{"formula": "4H-AlN", "xc": "r2SCAN with HSE06 band edges", "p-type doping limit above the VBM [eV]": 0.35, "n-type Fermi-level limit below the conduction band edge [eV]": -0.72}
{"formula": "CdCN2", "sg": "R-3m", "xc": "r2SCAN with HSE06 band edges", "p-type doping limit above the VBM [eV]": 0.53, "n-type Fermi-level limit below the conduction band edge [eV]": 0.97}
{"formula": "Mg3ZnO4", "sg": "Cmmm", "xc": "r2SCAN with HSE06 band edges", "remark": "only lower bounds", "p-type doping limit above the VBM [eV]": 0.47, "n-type Fermi-level limit below the conduction band edge [eV]": 1.12}
{"formula": "ordered Hg0.5Cd0.5Te", "sg": "P3m1, trigonal", "xc": "r2SCAN+rVV10 with HSE06 band edges", "p-type doping limit above the VBM [eV]": -0.31, "n-type Fermi-level limit below the conduction band edge [eV]": -0.45}
{"formula": "BaS3", "sg": "P-421m, tetragonal", "xc": "r2SCAN+rVV10 with HSE06 band edges", "p-type doping limit above the VBM [eV]": -0.49, "n-type Fermi-level limit below the conduction band edge [eV]": 0.59}
{"formula": "Mg3TeSe2", "sg": "Cc, monoclinic", "xc": "r2SCAN+rVV10 with HSE06 band edges", "p-type doping limit above the VBM [eV]": 0.41, "n-type Fermi-level limit below the conduction band edge [eV]": -0.51}
{"formula": "anhydrite (CaSO4)", "sg": "Cmcm", "xc": "r2SCAN with HSE06 band edges", "remark": "only lower bounds", "p-type doping limit above the VBM [eV]": 0.63, "n-type Fermi-level limit below the conduction band edge [eV]": 2.45}
{"formula": "Na3AgO2", "sg": "Ibam, orthorhombic", "xc": "r2SCAN with HSE06 band edges", "remark": "only lower bounds", "p-type doping limit above the VBM [eV]": -1.06, "n-type Fermi-level limit below the conduction band edge [eV]": 0.47}